Calculated properties

According to DFT-LDA, NbZr2N in Immm has a density of states within about 0.2 eV of the Fermi level of 0.710 states/eV per atom and a mean Fermi velocity of 2.666 10⁵ m/s.